Formula & Space group & Theory & Result \\
\hline
Y2GaGe2 & P4/mbm & DFT (r2SCAN) & volume of the conventional unit cell (Z = 2) 217.2 Å³; volume per atom 21.72 Å³ \\
epsilon-iron monosilicide & P213 & LAK & volume of the conventional unit cell 87.36 Å³; number of formula units Z 4 \\
ScInSi2Se6 & R3 & r2SCAN+rVV10 & volume of the conventional unit cell (hexagonal axes) 741.0 Å³; number of formula units Z 3 \\
GeBi2S2Te2 & I-4m2 & PET-OMat-S (machine-learned potential) & volume of the conventional unit cell 399.8 Å³; number of atoms in the cell 14 \\
Cr2Ge3O12 & I-4 & r2SCAN+rVV10 & volume of the conventional unit cell 531.8 Å³; number of atoms in the cell 34; volume per atom 15.64 Å³ \\
HfSc2Ru4In & C2/m & hybrid DFT (HSE06) & volume of the conventional unit cell 261.2 Å³; number of formula units Z 2; volume per atom 16.32 Å³ \\
GdSeO3Cl & Pnma & MACE-MPA-0 (machine-learned potential) & volume of the conventional unit cell (24 atoms) 468.9 Å³ \\
Pd3V2F12 & R-3 & r2SCAN+U & volume of the conventional unit cell (hexagonal axes) 667.6 Å³; number of formula units Z 3 \\